Simulation summary

## CsPb2F5 in I4/mmm
HSE06 results
cell volume: 333.4 Å³
number of atoms in the cell: 16